We ran r2SCAN meta-GGA on the 189Os Mössbauer spectrum of Li3OsO4 [P2/c] and found that its isomer shift δ at the Os site referred to the iridium-189 source is -0.13 mm/s.